- C$_8$H$_{14}$O$_2$N$_2$ (P$\bar{1}$): r2SCAN+rVV10 shifted to the HSE06 gap refractive index at 589 nm for light polarized at 39° to b 1.53, refractive index at 589 nm for light polarized at 52° to b 1.62, refractive index (589 nm, 15° from c) 1.73
- CuRb$_5$Sb$_2$ (R$\bar{3}$m): r2SCAN+rVV10 shifted to the HSE06 gap n$_{⊥c}$ (λ = 589 nm) 2.95, refractive index n$_c$ at 589 nm 3.86